When Ag(100)/TiAlN2(001) [rock salt (100)] is calculated with r2SCAN+rVV10, the work of separation (WoS) is 1.94 J m-2, the smallest cross-interface atomic separation is 2.51 angstrom and the CPD is 2.62 eV. When Cs(110)/RuAl(110) is calculated with r2SCAN+rVV10, the work of separation (WoS) is 1.11 J m-2, the smallest cross-interface atomic separation is 2.99 angstrom and the CPD is -2.65 eV. When Ta4AlC3(0001)/YAg(100) is calculated with r2SCAN+rVV10, the work of separation (WoS) is 3.07 J m-2, the smallest cross-interface atomic separation is 2.63 angstrom and the CPD is 0.88 eV. We ran r2SCAN+rVV10 on P63/mmc Ti3AlC2(0001) on I4/mmm OsAl2(001) (remark: this method failed a lab check: work of separation) and found that its work of separation (WoS) is 3.59 J m-2. When Pbcm PbO(100) on P63/mmc WSe2(0001) is calculated with r2SCAN+rVV10, the work of separation (WoS) is 0.313 J m-2, the smallest cross-interface atomic separation is 3.71 angstrom and the interface dipole is -0.144 eV. When Pd(001) on Hf-ended SrHfO3(101) (orthorhombic perovskite structure) is calculated with r2SCAN+rVV10 (remark: this method failed a lab check: a work of adhesion's change between two substrates), the interfacial cleavage energy is 1.60 J m-2, the work of adhesion Wad (at most 2γ_metal) is 1.60 J m-2 and the equilibrium wetting angle θeq is 104 degrees. We ran r2SCAN+rVV10 on AgInS2(101)/CuGaSe2(101), coincidence cell 2 and found that its interfacial separation energy per unit area is 1.38 J m-2, its min. cross-interface atomic distance is 2.26 angstrom and its interface dipole is 0.19 eV. When BaCu2Se2(001)/K3OI(110) is calculated with r2SCAN+rVV10, the work of separation (WoS) is 0.950 J m-2, the smallest cross-interface atomic separation is 1.78 angstrom and the interface dipole is 3.44 eV.